Simulation summary

YLaMg$_4$ [F$\bar{4}$3m, #216], magnesium-site indium, substitution level 1/32; DFT (r2SCAN); density of states within about 0.4 eV of the Fermi energy: 0.919 states/eV per atom
Na2SnGeI6 [R3]; DFT (PBEsol) (remark: without LO-TO splitting); highest optical phonon frequency at Γ: 146 1/cm
A15 PtCr$_3$, at p = 4.5 GPa; hybrid DFT (HSE06); theoretical electronic band gap: 0.00 eV
GaCs$_2$F$_5$ [P4/mmm, #123]; PET-MAD-S 1.6 (machine-learned potential); B$_0$: 28 GPa
ScCoC2 [Amm2]; DFT (PBEsol); B$_0$: 197 GPa
Na₃BiO(OH)₄·2H₂O [P1̄, no. 2]; hybrid DFT (HSE06); theoretical minimum vertical gap between the valence and conduction bands: 5.48 eV; bandgap calculated with spin–orbit coupling (SOC): 5.06 eV; theoretical minimum direct band gap with spin-orbit coupling: 5.14 eV
Ca2MgN [R-3m]; DFT (r2SCAN); reflectance dip wavelength: 400 nm; reflectivity at the bottom of the spectral dip: 33 %
MgSeO$_4$ [Cmcm, #63], negative charge carriers (e⁻); r2SCAN + spin-orbit coupling; Seebeck coefficient (1e+18 cm⁻³ doping, 300 K): -410 μV/K; Seebeck coefficient (1e+19 cm⁻³ doping, 300 K): -219 μV/K; Seebeck coefficient (1e+20 cm⁻³ doping, 300 K): -73 μV/K
I-42d ZnSiAs2(110) on I-42d CuAlSe2(110); r2SCAN+rVV10 (remark: not checked against measurements); barrier height for holes going from the film to the substrate: 0.18 eV; barrier height for electrons going from the substrate to the film: -0.02 eV
cubic SrPd$_2$(111) deposited on SiO$_2$(101) (P4$_1$2$_1$2); r2SCAN+rVV10; shortest distance across the interface: 2.17 angstrom; interfacial dipole: -3.84 eV
NdGdS3 [Cmcm]; DFT (r2SCAN) (remark: 4f levels left out); energy above the ground-state hull: 13 meV atom⁻¹; crystallographic density D$_x$: 5.43 g/cm3; net magnetic moment excluding Nd 4f moments: 7 μB per formula unit
AgBiCr2O8 [I-4], N on O's site, site 8g at 0.13 0.74 0.83; r2SCAN with HSE06 band edges (remark: By its imaginary polar vibration the perfect crystal would distort at 0 K, and these numbers are for the undistorted form); emission bandwidth at 300 K for electron capture by a center of charge 0: 0.47 eV